DFT results

## MgMnP2O7 [P-1, triclinic]
r²SCAN+U shifted to the HSE06 gap results
refractive index n (λ → ∞): 1.66
ion-clamped dielectric constant: 2.74
index of refraction at 589 nm: 1.67
long-wavelength Δn: 0.022
birefringence at 589 nm: 0.023
Abbe coefficient: 75

## CsNO2 [P3_121, trigonal]
r2SCAN results
Cs-site Vzz: -3.29 ×10²¹ V/m²
EFG asymmetry (Cs): 0.03
unsigned quadrupole coupling constant (QCC) of Cs: 0.273 MHz
maximum cesium nuclear quadrupole resonance (NQR) frequency: 0.059 MHz
N-site Vzz: -11.8 ×10²¹ V/m²
EFG asymmetry (N): 0.33